Computed values

Formula; Symmetry; Theory; Result
AlGa2InO6; No. 146; GGA-PBEsol; conventional cell volume (hexagonal axes, 30 atoms) 301.7 Å³
BiInNi2; No. 99; GGA-PBEsol; "unit-cell volume 69.35 Å³; number of formula units Z 1; volume per atom 17.34 Å³"
Na6ZnSb2; C2/m; GGA-PBEsol; cell volume V (18 atoms) 495.6 Å³
B6NP5; No. 8; r²SCAN; "unit-cell volume (Z = 2) 254.2 Å³; volume per atom 10.59 Å³"
ReB2-type B2W; No. 194; GGA-PBE; "unit cell volume 57.66 Å³; number of atoms in the cell 6"
Ti6AlGaC2; Fm-3m; r²SCAN; "unit cell volume 576.1 Å³; number of formula units Z 4"
NaCl-type LaSb; -; GGA-PBEsol; "unit cell volume 268.7 Å³; number of formula units Z 4; volume per atom 33.58 Å³"
K2TaAsO6; Fm-3m; r²SCAN; "unit cell volume 454.4 Å³; number of atoms in the cell 40"